r²SCAN+rVV10 predicts that C8H20AuF6N4P (C2/m) has a carbon 2p occupation number per atom of 3.0, an occupied C 2p band centre relative to the VBM of -5.05 eV, a phosphorus 3p occupation number per atom of 0.8, an occupied P 3p band centre relative to the VBM of -8.28 eV, a fluorine 2p occupation number per atom of 5.6 and an occupied F 2p band centre relative to the VBM of -5.16 eV.
r²SCAN predicts that Li4NI (Pbcm) has a hole effective mass along [001] of 2.3 m₀, a hole mass along the b-axis of 3.0 m₀ and a mh* along a of 44 m₀.
M06-SX gives the strontium tin titanium oxide SrSn3Ti4O12 (Amm2) (-0.5% uniaxial strain parallel to [010]) a computed minimum direct band gap of 2.826 eV.
GGA-PBEsol predicts that AlB2PAs2 (Imm2) has a unit cell dimension a of 3.500 Å, a unit-cell edge length b of 10.52 Å, a length of lattice vector c of 5.087 Å, a density ρ of 4.067 g/cc, a mean nearest-neighbour (NN) spacing of 2.068 Å and an average distance from P to its 2 nearest neighbors of 1.972 Å.
r²SCAN gives the (310) surface of In2AlN3 (Cmc21) (ending in N over In, from the bulk band edges) an E_vac − E_CBM of 4.30 eV.
r²SCAN predicts that a (101) slab of strontium gallium oxide Sr5Ga6O14 (P21/c) (outermost layer half a layer of O, subsurface half a layer of O and O, from the bulk band edges) has a surface ionisation energy of 6.03 eV.
r²SCAN+rVV10 gives C12H13CdNO6S2 (P21) a mh at 2° to the (100) plane normal of 1.6 m₀, a hole effective mass at 2 degrees from the crystallographic c direction of 4.1 m₀ and a hole mass along the b-axis of 8.2 m₀.
r²SCAN predicts that La2CoAgIn intermetallic (P4/mmm) has a modulus of the cobalt nuclear quadrupole coupling e²Qq/h of 130 MHz, a highest NQR transition frequency for Co of 27.8 MHz, a main component Vzz of the EFG tensor at Ag of -3.41 ×10²¹ V/m², an electric field gradient asymmetry η at the silver nucleus of 0.00, a main component Vzz of the EFG tensor at In of -36.4 ×10²¹ V/m² and an electric field gradient asymmetry η at the indium nucleus of 0.00.
r²SCAN predicts that the silver manganese palladium oxide Ag3MnPd3O8 (C2/m) has a Bader partial charge averaged over Ag sites of 0.60 e, a Bader partial charge averaged over Mn sites of 1.97 e, a Bader partial charge averaged over Pd sites of 1.26 e and a Bader partial charge averaged over O sites of -0.94 e.
r²SCAN predicts that Y2PdAl intermetallic (P4/mmm) has a 450 nm reflectance of 44 %, a 550 nm reflectance of 52 %, a 633 nm reflectance of 56 % and a 650 nm reflectance of 57 %.
r²SCAN+U predicts that the potassium uranium bromide K5UBr8 (I-4) has a potassium 3p occupation number per atom of 6.0, an occupied K 3p band centre relative to the VBM of -13.74 eV, a uranium 6d occupation number per atom of 1.7, a uranium 5f occupation number per atom of 3.2, an occupied U 5f band centre relative to the VBM of -0.17 eV and a bromine 4p occupation number per atom of 5.6.
rMS-RPBEl predicts that AsTeBr (P63mc) (remark: doubtful: it includes the strain energy of another functional's geometry) has a formation energy of -0.17 eV/atom.
r²SCAN gives Y2MgZn3 (P-3m1) a shortest Mg–Zn distance of 2.93 Å and a shortest Y–Zn distance of 2.93 Å.
G0W0+BSE predicts that the barium zirconium fluoride BaZrF6 (Fm-3m) has an Eb^exc of the direct-exciton ground state of 3.876 eV, an optical gap (lowest bright exciton) of 7.391 eV and a real part of the complex refractive index at 589 nm with excitonic effects of 1.398.
r²SCAN predicts that the gallium aluminum antimonide GaAl5Sb6 (C222) has a bulk modulus B of 56 GPa.
r²SCAN+rVV10 gives NiBSb2 (P-1) a density ρ of 7.00 g/cc, an energy above the convex hull of competing phases of 87 meV/atom, a cohesion energy of 4.27 eV/atom and a DOS(EF) of 0.23 per eV per atom.
r²SCAN with HSE06 band edges gives a C dopant on a P site (C_P) in gallium aluminum phosphide Ga7AlP8 (F-43m) (Wyckoff site 16e at 0.38, 0.38, 0.38, growth conditions giving the lowest defect formation energy) a defect formation energy of the 0 charge state for EF at the valence band edge of 2.22 eV and a defect formation energy of the -1 charge state for EF at the valence band edge of 2.29 eV.
r²SCAN+rVV10 gives a-Hf0.5Si0.23Lu0.14Al0.13Ox (remark: a learned potential made the glass) a density ρ of 7.04 g/cc.
SOGGA predicts that the barium titanium selenide BaTiSe3 (P4mm) has an electronic DOS in a window of about ±0.2 eV centered on the Fermi energy of 0.320 states/eV per atom.
r²SCAN gives BaB5O7N (Pna21) a magnetic moment of 0.00 μB/atom.
r²SCAN+rVV10 predicts that Na4PbGe2Te6 (C2) has an energy separation ΔE to the next valence band of 0.30 eV.
r²SCAN+rVV10 predicts that the barium mercury gallium chloride BaHgGa2Cl8 (R-3) has a conduction-band effective mass of 1.00 m₀.
r²SCAN+rVV10 gives the strontium gallium telluride SrGa2Te4 (Cccm) (at 300 kelvin) an intragrain lattice thermal conductivity along a for a grain size of 100 nm of 1.9 W/m-K, a grain-interior phonon thermal conductivity parallel to b at 100 nm grain size of 1.1 W/m-K and a lattice thermal conductivity along the c axis within a single 100 nm grain of 1.0 W/m-K.
GGA-PBEsol predicts that Ti2TaRh intermetallic (P4/mmm) has an average volume per atom of 15.6 A^3/atom.
r²SCAN predicts that LuAgSn intermetallic (P-62m) has a maximum phonon energy of 23 meV.
r²SCAN predicts that Y2O2(CN2) (P63/mmc) has an ion-clamped dielectric constant of 3.80, an ionic permittivity of 7.13, a refractive index n of 1.95, a birefringence of 0.285, an electronic zero-frequency reflectivity R(0) of 0.103 and an electronic polarizability of 11.2 Å³ per formula unit.
MS-PBEl gives a neutral Pd vacancy (8-fold site) in Sr3Pd4Bi2Sb2 (P-3m1) (44-atom cell, from the pure elements) (remark: doubtful: it includes the strain energy of another functional's geometry) a ΔEf of 0.59 eV.
r²SCAN+U gives the lithium neptunium tin bromide LiNpSn2Br8 (P2/m) an on-site magnetic moment m_Np of 3.78 μB.
r²SCAN+rVV10 gives W2MoTe4Se2 (P3m1) an energy separation ΔE to the next valence band of 0.15 eV.
PBEsol+DMFT at 600 K with a fixed double counting gives Hf2TcPd intermetallic (Fm-3m) a magnetic-ion character at the poorer band edge in DMFT, set to 0 if gapless or if a wide band determines the gap of 0.00 %.
r²SCAN predicts that the barium palladium iridium oxide Ba2PdIr3O12 (R-3m) has a barium 5p occupation number per atom of 5.9, a centre of gravity of the occupied Ba 5p states with respect to the Fermi energy of -12.41 eV, a palladium 4d occupation number per atom of 7.9, a centre of gravity of the occupied Pd 4d states with respect to the Fermi energy of -3.84 eV, an iridium 5d occupation number per atom of 6.2 and a centre of gravity of the occupied Ir 5d states with respect to the Fermi energy of -4.49 eV.
r²SCAN+rVV10 predicts that the lead copper bromide Pb2CuBr5 (C2/c) has a distance to the convex hull of 123 meV/atom, a cohesion energy of 2.97 eV/atom, a density ρ of 4.98 g/cc and a formation enthalpy with spin-orbit coupling of -0.690 eV/atom.